Calculated properties

## alpha-tungsten monocarbide
B3LYP results
Debye temp.: 653 K
experiment: Debye temperature 621 K (calorimetric, per gram-atom of alloy, low-temperature heat capacity)

## diamond-cubic germanium
HSE06 results
Debye temp.: 378 K
experiment: Debye temperature 366 K (calorimetric, low-temperature limit)